Cu₂HgSnS₄ in I4̄2m / r2SCAN with spin–orbit coupling (remark: The undoped crystal's own electrons and holes change the coefficient by 10 μV/K or more up to 10¹⁹ per cm³ at 300 K, up to 10²⁰ at 600 K and up to 10²⁰ at 900 K, and the second set's often at heavier doping and lower temperature too. Those values, of which some even have their sign reversed, hang on the gap, and on giving electrons and holes the same relaxation time. r2SCAN usually makes a gap too narrow. HSE06 gives these bands a gap of 0.70 eV) / undoped Seebeck coefficient (300 K) -67 μV/K / undoped Seebeck coefficient (600 K) -51 μV/K / undoped Seebeck coefficient (900 K) -46 μV/K